{"compound": "orthorhombic Bi2Se2S", "space_group": "Pnma", "method": "AMSET without the carriers' screening of phonons (r²SCAN's bands fitted to HSE06's, with spin-orbit coupling)", "μh (AMSET, 600 K) [cm² V⁻¹ s⁻¹]": 4, "(S²σ)_max for hole doping (AMSET, T = 600 K) [μW/(cm K²)]": 2.7, "thermoelectric power from AMSET for 10¹⁹ holes/cm³ at 600 K [uV/K]": 404, "dimensionless figure of merit at 600 K, optimized over hole concentration, for an assumed phonon thermal conductivity": 0.15, "AMSET hole mobility along the second-best axis at 600 K [cm² V⁻¹ s⁻¹]": 4, "hole POP scattering rate at 600 K (undoped crystal) [per ps]": 307.2}
{"compound": "ZrSnO3", "space_group": "R-3", "method": "AMSET without the carriers' screening of phonons (r²SCAN's bands fitted to HSE06's, with spin-orbit coupling)", "μh (AMSET, 600 K) [cm² V⁻¹ s⁻¹]": 14, "(S²σ)_max for hole doping (AMSET, T = 600 K) [μW/(cm K²)]": 2.0, "thermoelectric power from AMSET for 10¹⁹ holes/cm³ at 600 K [uV/K]": 272, "dimensionless figure of merit at 600 K, optimized over hole concentration, for an assumed phonon thermal conductivity": 0.11, "AMSET hole mobility along the second-best axis at 600 K [cm² V⁻¹ s⁻¹]": 16, "hole POP scattering rate at 600 K (undoped crystal) [per ps]": 212.4}